{"formula": "β-MgPd₃", "sg": "Pm3̄m", "xc": "DFT-PBEsol", "ρ(300 K) [μΩ-cm]": 9.1}